Crystal, Symmetry, Theory, Electronic permittivity in HSE06
LiSbP2O7, C2, "HSE06, on the structure from r2SCAN", 3.26
brownmillerite Sr2In2O5, "Ima2, #46", "HSE06, on the structure from r2SCANh", 3.61